First-principles data

- AsS2 (P21): strained cells' stresses (r²SCAN+rVV10) longitudinal modulus CL as entered in AMSET 34 GPa
- MgRu2O6 (P42/mnm), (110) surface, ending in 2 O over O: r²SCAN direction-averaged surface stress (tensile positive) 0.6 N/m
- Nb2O9Sr4 (P1, no. 1): r²SCAN energy above hull (E_hull) 87 meV atom⁻¹, cohesive energy of the solid 6.14 eV/atom, crystallographic density Dx 4.67 g/cc
- IrMg3 (P6_3cm, no. 185): r²SCAN σ_abs/V for a small spherical nanoparticle in water at λ = 400–700 nm 18 μm²/μm³, σ_abs/V for a small spherical nanoparticle in water at λ = 700–1350 nm 5.6 μm²/μm³
- BiFe2O6Sc (R3, no. 146), absolute temperature 300 K: r²SCAN+U cubic force at classical thermal amplitudes (% of harmonic) 16, four-phonon share of heat-carrying phonon scattering in per cent 8, coherence contribution to lattice thermal conductivity in percent 13
- AgC3Zr4 (P6_3/mmc, no. 194): r²SCAN magnetic moment on the silver atom 0.08 Bohr magnetons
- Ca2Rb2Se6U (C2/m, no. 12): r²SCAN r2SCAN gap without SOC 1.00 eV
- CaGe2LaPt (C2/m, no. 12): r²SCAN DOS at EF 0.43 per eV per atom
- crystalline HfScN2 on amorphous Al2O3 with 2 O/nm² between them: r²SCAN (remark: a learned potential made the glass; this method failed its lab check) WF_eff 3.934 eV
- Mg2Ni3Sb3V (Cc, no. 9): r²SCAN shifted to the HSE06 gap n(0) 4.92, ε∞ 24.2, index of refraction at 589 nm 4.48, static electronic birefringence 0.031, birefringence at 589 nm 0.293, direct optical absorption onset E_onset at 1 μm⁻¹ 0.86 eV
- manganese sulphate (Pnma, no. 62): r²SCAN+U mean Mn Bader volume 10.5 Å^3, mean S Bader volume 3.5 Å^3, mean O Bader volume 15.0 Å^3
- BeZnSn2As4 (I-4): r²SCAN shifted to the HSE06 gap refractive index perpendicular to the c axis at 589 nm 4.19, refractive index n in the crystallographic c direction at λ = 589 nm 4.10
- GeO9Rb2Si3 (P6_3/m, no. 176): r²SCAN Fröhlich coupling constant α for electrons 2.32, electron polaron binding energy Ep 150 meV, electron-polaron mass m_pol 0.71 m₀, dimensionless Fröhlich hole–phonon coupling constant 6.14, average LO phonon energy 63 meV
- apatite-type Ba2FLa3O12Si3, holes: r²SCAN with spin–orbit coupling (remark: The holes are so heavy that they may hop rather than move in bands, which the calculation assumes) thermoelectric power at room temperature and a carrier density of 1e+18 cm⁻³ 658 uV/K, thermoelectric power at room temperature and a carrier density of 1e+19 cm⁻³ 460 uV/K, thermoelectric power at room temperature and a carrier density of 1e+20 cm⁻³ 264 uV/K, thermoelectric power at room temperature and a carrier density of 1e+21 cm⁻³ 92 uV/K
- Au2Pd3Pt (Cmmm, no. 65): HSE calculated bandgap 0.00 eV
- Ag2BaSr2 (P4/mbm, no. 127): r²SCAN nearest-neighbour Ag–Ag distance 2.85 Å, distance between the nearest strontium and silver atoms 3.45 Å, distance between the nearest barium and silver atoms 3.46 Å
- MnO7TeV2 (P-1, no. 2), neutral vacancy on the oxygen sublattice, O-rich chemical potentials, position 2i, (x, y, z) = (0.29, 0.73, 0.94): r²SCAN+U Δμ_tot 0.0 Bohr magnetons
- LuRbSe2 (R-3m, no. 166), n-type carriers: HSE06 with spin–orbit coupling peak relaxation-time-normalized power factor at room temperature 12 ×10¹⁰ W/(m K² s), peak relaxation-time-normalized power factor at 600 K 34 ×10¹⁰ W/(m K² s), peak relaxation-time-normalized power factor at 900 K 60 ×10¹⁰ W/(m K² s)
- BiTi8O7 (010) (Cmmm) on RuAl2 (001) (Fddd): r²SCAN+rVV10 shortest interatomic distance across the interface 2.39 Å, interface dipole -1.31 eV
- CCrV (P3m1, no. 156): HSE calculated bandgap 0.00 eV
- CaPdF6 (11-20) (R-3) with a KLaTe2 (01-12) (R-3m) overlayer: r²SCAN+rVV10 with HSE06 band edges valence band step from the substrate to the film 3.29 eV, conduction band step from the substrate to the film 0.81 eV
- C3La4 (I-43d, no. 220): GGA-PBEsol lowest optical phonon frequency at Γ (imaginary shown as negative) -114.0 1/cm
- K3La3S8Zr (R-3m, no. 166): r²SCAN+rVV10 3p orbital population per S atom (occupied states) 4.9, centre of gravity of the occupied S 3p states with respect to the top of the valence band -1.21 eV
- orthorhombic caesium tin bromide (Pnma, no. 62): r²SCAN rigidity modulus 8 GPa, elastic modulus (E) 21 GPa
- Ge3Ta5 (I4/mcm, no. 140): r²SCAN average second-order on-site IFC of Ta atoms 216 N/m, average second-order on-site IFC of Ge atoms 229 N/m
- In3Se (Imm2, no. 44): MS1 (remark: doubtful: it includes the strain energy of another functional's geometry) ΔHf -0.14 eV/atom
- Au2La3Mg2Si4 (Immm, no. 71): r²SCAN La 5d contribution to N(EF) in states per eV per La atom 0.91, La 4f contribution to N(EF) in states per eV per La atom 0.059, Au 5d contribution to N(EF) in states per eV per Au atom 0.091, Si 3p contribution to N(EF) in states per eV per Si atom 0.14
- platinum sesquisulfide (R-3m, no. 166), holes: r²SCAN with spin–orbit coupling (remark: The undoped crystal's own electrons and holes change the coefficient by 10 μV/K or more up to 10²¹ per cm³ at 300 K, up to 10²¹ at 600 K and up to 10²¹ at 900 K, and the second set's often at heavier doping and lower temperature too. Those values hang on the overlap, and on giving electrons and holes the same relaxation time. r2SCAN can close a real gap. HSE06 gives these bands no gap) thermoelectric power at 900 K and a carrier density of 1e+18 cm⁻³ 26 uV/K, thermoelectric power at 900 K and a carrier density of 1e+19 cm⁻³ 26 uV/K, thermoelectric power at 900 K and a carrier density of 1e+20 cm⁻³ 25 uV/K, thermoelectric power at 900 K and a carrier density of 1e+21 cm⁻³ 22 uV/K
- PPd3Sr4 (Pmm2, no. 25): r²SCAN 4d orbital population per Pd atom (occupied states) 9.6, Pd 4d-band center vs. EF (occupied states) -2.69 eV, 3p orbital population per P atom (occupied states) 4.5, P 3p-band center vs. EF (occupied states) -2.77 eV
- HfN4V3 (Pm-3m, no. 221): GGA-PBEsol (remark: doubtful: the cell and its end members may not have kept one structure) formation energy referenced to the Fm-3m phases of HfN and VN 88.22 meV atom⁻¹
- Hf2Ni2Ir (P4/mbm): r²SCAN maximum ρλ over the transport axes 12.3 ×10⁻¹⁶ Ω m²
- Ga4NbZr (Pmc2_1, no. 26): r²SCAN crystallographic density Dx 7.58 g/cc, formation energy with respect to competing phases 22 meV atom⁻¹, cohesive energy of the solid 4.40 eV/atom, electronic DOS g(EF) 0.29 per eV per atom